Computed values

r²SCAN gives MnRuP4 (P2/m) (remark: another spin order may be lower) a total magnetic moment of 1.94 μB/formula unit.
GGA-PBE predicts that CuGaTi2O6 (No. 123) has a net moment per formula unit of 0.25 μB.
r²SCAN gives BaB2C16 (No. 65) a magnetic moment of 0.00 μB/formula unit.
r²SCAN gives Co2Pt (No. 164) a net magnetic moment of 4.02 μB per formula unit.
r²SCAN predicts that ReO3 (No. 182) has a net magnetic moment per formula unit of 0.00 μB.
HSE predicts that NpIr2Si2 (No. 129) (remark: not the ground state) has a net magnetic moment of 3.93 μB per formula unit.
r²SCAN gives CeRuC2 (No. 63) a total spin moment of 0.00 μB per formula unit.
r²SCAN predicts that SrY2ZnO5 (No. 194) has a net magnetic moment of 0.00 μB/formula unit.
r²SCAN predicts that ZrNbAl (No. 129) has a magnetic moment of 0.00 μB/formula unit.
r²SCAN predicts that CoPdNi6 (P4/mmm) has a total magnetic moment of 6.66 μB per formula unit.
r2SCAN+rVV10 gives Li2MgF4 (No. 227) a total magnetic moment of 0.00 μB per formula unit.
r²SCAN predicts that NaCrF4 (P21/c) has a net moment of 0.00 μB per formula unit.
r2SCAN+rVV10 gives Na2LuBiS4 (No. 119) a total magnetic moment of 0.00 μB per formula unit.
r²SCAN gives ScZr2Ag (No. 99) a total spin moment of 0.00 μB/formula unit.
r²SCAN gives Cu4O3 (No. 141) a net moment of 0.00 μB/formula unit.
r²SCAN predicts that HfZrRh2Sb2 (No. 115) has a magnetic moment of 0.00 μB per formula unit.
r²SCAN gives MnFe2SiN4 (P2221) a total spin moment of 0.00 μB per formula unit.
r2SCAN+rVV10 predicts that NaBOTe (No. 36) has a total magnetic moment of 0.00 μB/formula unit.
r²SCAN predicts that CeRh2B2 (No. 70) (remark: the magnetic order is undecided) has a net magnetic moment of 0.00 μB/formula unit.
r2SCAN+rVV10 predicts that LiRuBr6 (No. 12) has a magnetic moment per formula unit of 0.00 μB.
r2SCAN+rVV10 predicts that In3As2P (No. 36) has a net moment of 0.00 μB per formula unit.
r2SCAN+rVV10 predicts that KLiAl2S4 (P21) has a total magnetic moment of 0.00 μB per formula unit.
r²SCAN predicts that LaMn3AlN4 (C2/m) has a total spin moment of 0.00 μB/formula unit.
r²SCAN gives CuPdTe3 (No. 164) a magnetic moment of 0.00 μB per formula unit.